Simulation summary

Calculations on Ba2Co2P2N in C2/m with r²SCAN yield a hull distance of 109 meV atom⁻¹, a cohesive energy of 4.37 eV per atom, a density of states at the Fermi level of 0.20 per eV per atom, a band value of the electronic specific heat coefficient of 3.22 mJ/(mol K²) and a D_calc of 5.73 g/cm³.

With r²SCAN, we obtain for Fe3Ge in Fm-3m a hull distance of 65 meV atom⁻¹, a cohesive energy of 4.48 eV per atom, a density of states at the Fermi level of 0.71 per eV per atom, a band value of the electronic specific heat coefficient of 6.68 mJ/(mol K²) and a D_calc of 8.38 g/cm³.

Calculations on Ba5Au in Cm with r²SCAN yield a hull distance of 29 meV atom⁻¹, a cohesive energy of 2.53 eV per atom, a density of states at the Fermi level of 0.51 per eV per atom, a band value of the electronic specific heat coefficient of 7.20 mJ/(mol K²), a D_calc of 4.24 g/cm³ and a formation enthalpy with spin-orbit coupling of -0.259 eV per atom.

With r²SCAN, we obtain for Y3Ir6P5 in Pmmn a hull distance of 86 meV atom⁻¹, a cohesive energy of 6.22 eV per atom, a density of states at the Fermi level of 0.33 per eV per atom, a band value of the electronic specific heat coefficient of 10.9 mJ/(mol K²), a D_calc of 11.43 g/cm³ and a formation enthalpy with spin-orbit coupling of -1.055 eV per atom.

Calculations on Dy3Cu4Ge4 in Immm with r²SCAN yield a hull distance of 0.0 meV atom⁻¹, a density of states at the Fermi level of 0.19 per eV per atom, a band value of the electronic specific heat coefficient of 5.0 mJ/(mol K²) and a D_calc of 8.98 g/cm³.

Calculations on La2NiIr4Sb3 in P-4m2 with r²SCAN yield a hull distance of 55 meV atom⁻¹, a cohesive energy of 5.53 eV per atom, a density of states at the Fermi level of 0.38 per eV per atom, a band value of the electronic specific heat coefficient of 9.0 mJ/(mol K²), a D_calc of 11.83 g/cm³ and a formation enthalpy with spin-orbit coupling of -0.645 eV per atom.

Calculations on AgBiSn2S4 in P2/m with r²SCAN yield a hull distance of 86 meV atom⁻¹, a cohesive energy of 3.26 eV per atom, a density of states at the Fermi level of 0.06 per eV per atom, a band value of the electronic specific heat coefficient of 1.20 mJ/(mol K²), a D_calc of 6.07 g/cm³ and a formation enthalpy with spin-orbit coupling of -0.291 eV per atom.

Calculations on In4SnGeSe8 in R3m with r2SCAN+rVV10 yield a hull distance of 100 meV atom⁻¹, a cohesive energy of 3.33 eV per atom, a density of states at the Fermi level of 0.26 per eV per atom, a band value of the electronic specific heat coefficient of 8.5 mJ/(mol K²), a D_calc of 5.54 g/cm³ and a formation enthalpy with spin-orbit coupling of -0.490 eV per atom.

Calculations on Sc6MgBi2 in P-62m with r²SCAN yield a hull distance of 93 meV atom⁻¹, a cohesive energy of 3.74 eV per atom, a density of states at the Fermi level of 0.82 per eV per atom, a band value of the electronic specific heat coefficient of 17.37 mJ/(mol K²), a D_calc of 5.35 g/cm³ and a formation enthalpy with spin-orbit coupling of -0.336 eV per atom.

With r²SCAN, we obtain for KCuTiSeS2 in P21/m a hull distance of 1 meV atom⁻¹, a cohesive energy of 4.24 eV per atom, a density of states at the Fermi level of 0.08 per eV per atom, a band value of the electronic specific heat coefficient of 1.08 mJ/(mol K²) and a D_calc of 3.79 g/cm³.

With r²SCAN, we obtain for MnPdCu6 in P-6m2 a hull distance of 97 meV atom⁻¹, a cohesive energy of 3.88 eV per atom, a density of states at the Fermi level of 0.36 per eV per atom, a band value of the electronic specific heat coefficient of 6.80 mJ/(mol K²) and a D_calc of 9.10 g/cm³.

Calculations on PdGaSb in F-43m with r²SCAN yield a hull distance of 117 meV atom⁻¹, a cohesive energy of 3.50 eV per atom, a density of states at the Fermi level of 0.32 per eV per atom, a band value of the electronic specific heat coefficient of 2.28 mJ/(mol K²), a D_calc of 8.07 g/cm³ and a formation enthalpy with spin-orbit coupling of -0.337 eV per atom.